DFT results

Task: estimate the r2SCAN result for SrCaMg2Al2 (Imm2, orthorhombic).
Answer: unit cell volume 307.6 Å³ and number of formula units Z 2

Q: What does PET-OMat-S (machine-learned potential) give for NbW2Ge3Si3 (I4mm, tetragonal)?
A: The cell volume V (18 atoms) is 268.1 Å³ and the volume per atom is 14.89 Å³.

Q: What does r2SCAN give for Rh2AuIn2 (P4/mbm, tetragonal)?
A: The unit cell volume is 175.5 Å³, the number of formula units Z is 2 and the volume per atom is 17.55 Å³.

Task: estimate the LDA result for CaNiCu2 (R3m, rhombohedral).
Answer: unit cell volume (hexagonal axes, Z = 3) 196.6 Å³ and volume per atom 16.38 Å³

Q: What does r2SCAN give for Cs2NaCoF6 (R-3m, rhombohedral)?
A: The volume of the conventional unit cell (hexagonal axes) is 1015 Å³, the number of atoms in the cell is 60 and the volume per atom is 16.92 Å³.

Q: What does PBEsol give for CsRbK2BeAs2 (R3m, rhombohedral)?
A: The unit-cell volume (hexagonal axes, Z = 3) is 773.1 Å³.

Q: What does r2SCAN give for Zr3AlN (Cmcm, orthorhombic)?
A: The unit cell volume (Z = 4) is 349.9 Å³.

Task: estimate the PET-OMat-S (machine-learned potential) result for AgIn2PSe2 (I-4m2, tetragonal).
Answer: volume of the conventional unit cell (12 atoms) 337.5 Å³

Q: What does r2SCAN give for TiSiSe (P4/nmm, tetragonal)?
A: The cell volume V is 105.0 Å³, the number of atoms in the cell is 6 and the volume per atom is 17.50 Å³.

Q: What does r2SCAN give for Mg2La3Ag (P4/mmm, tetragonal)?
A: The unit cell volume (Z = 1) is 180.7 Å³.

Task: estimate the rigid-ion Morse (force field) result for BaAl2SnO6 (P4/mmm, tetragonal).
Answer: unit cell volume 107.5 Å³, number of formula units Z 1 and volume per atom 10.75 Å³

Task: estimate the r2SCAN result for beta-PdBi2.
Answer: unit cell volume 151.4 Å³ and number of formula units Z 2

Task: estimate the SevenNet-l3i5 (machine-learned potential) result for HfTaNbSi3 (I4mm, tetragonal).
Answer: unit cell volume 214.1 Å³, number of atoms in the cell 12 and volume per atom 17.84 Å³

Q: What does MS-B86bl give for Pt6Al5In3Si (R3, rhombohedral)?
A: The unit cell volume (hexagonal axes, Z = 3) is 772.6 Å³.

Q: What does r²SCAN+rVV10 give for rock-salt SrO (Fm-3m)?
A: The volume of the unit cell is 135.8 Å³, the number of atoms in the cell is 8 and the volume per atom is 16.98 Å³.

Q: What does GFN1-xTB (tight binding) give for Ga2AlAs3 (P3m1, trigonal)?
A: The volume of the conventional unit cell (6 atoms) is 139.3 Å³.

Task: estimate the r2SCAN result for C15 Pt2La (Fd-3m, cubic).
Answer: unit cell volume 478.9 Å³ and number of atoms in the cell 24

Task: estimate the r²SCAN+rVV10 result for vanadium dibromide (P-3m1, trigonal).
Answer: volume of the unit cell 76.54 Å³ and number of atoms in the cell 3

Q: What does MACE-MPA-0 (machine-learned potential) give for Hf2Au3Ga3 (Amm2, orthorhombic)?
A: The cell volume is 280.9 Å³ and the number of formula units Z is 2.

Q: What does r2SCAN give for K2BiTaO6 (Cmmm, orthorhombic)?
A: The unit cell volume (Z = 4) is 540.4 Å³ and the volume per atom is 13.51 Å³.

Task: estimate the r²SCAN+rVV10 result for Co2GaTaS6 (R-3m, rhombohedral).
Answer: cell volume V (hexagonal axes) 4010 Å³ and number of formula units Z 24

Task: estimate the PBEsol result for HgCdSe2 (P3m1, trigonal).
Answer: volume of the unit cell 343.9 Å³, number of formula units Z 3 and volume per atom 28.66 Å³

Q: What does r2SCAN give for Li2SrCr2Se5 (P3m1, trigonal)?
A: The unit cell volume (Z = 1) is 216.1 Å³.

Q: What does r2SCAN give for La5Cr3Tc3O18 (P3, trigonal)?
A: The volume of the conventional unit cell is 357.3 Å³ and the number of atoms in the cell is 29.

Q: What does r2SCAN give for huntite-type yttrium aluminum borate?
A: The cell volume V (hexagonal axes) is 539.4 Å³, the number of formula units Z is 3 and the volume per atom is 8.990 Å³.

Task: estimate the r²SCAN+rVV10 result for In3GaBi4 (P-43m).
Answer: volume of the unit cell 289.7 Å³, number of atoms in the cell 8 and volume per atom 36.21 Å³

Q: What does PBEsol give for Pt4GeSi (P4/mmm)?
A: The unit cell volume is 95.30 Å³, the number of formula units Z is 1 and the volume per atom is 15.88 Å³.

Task: estimate the r²SCAN+rVV10 result for Cs2(IO3)I (R3m, rhombohedral).
Answer: volume of the unit cell (hexagonal axes, Z = 3) 622.2 Å³

Task: estimate the rev-vdW-DF2 result for stibnite antimony(III) sulfide (Pnma, orthorhombic).
Answer: unit-cell volume 484.1 Å³ and number of atoms in the cell 20

Q: What does r2SCAN give for TiZrSn2Bi2 (P4mm, tetragonal)?
A: The cell volume V is 144.5 Å³ and the number of formula units Z is 1.

Task: estimate the GAM result for VCoSi2 (P4/nmm, tetragonal).
Answer: unit-cell volume 90.64 Å³, number of formula units Z 2 and volume per atom 11.33 Å³

Task: estimate the PBEsol result for MoSi (P4/nmm, tetragonal).
Answer: unit-cell volume 55.08 Å³, number of formula units Z 2 and volume per atom 13.77 Å³